Q: What does r2SCAN+rVV10 give for HgK₂S₄Ti (space group I4̄, #82)?
A: The magnitude of the S quadrupole coupling constant is 11.6 MHz and the highest-frequency S NQR line is 5.90 MHz.

Task: estimate the r2SCAN+rVV10 result for Ca₂GaRu (space group R3m, #160).
Answer: magnitude of the Ga quadrupole coupling constant 48.8 MHz and highest-frequency Ga NQR line 24.4 MHz

Task: estimate the r2SCAN+rVV10 result for PaRb₃Sb₃Se₈ (space group R3̄m, #166).
Answer: magnitude of the Sb quadrupole coupling constant 41.8 MHz and highest-frequency Sb NQR line 12.5 MHz

Q: What does r2SCAN give for B₂Fe₄Sc (space group Cmmm, #65)?
A: The magnitude of the B quadrupole coupling constant is 0.574 MHz and the highest-frequency B NQR line is 0.289 MHz.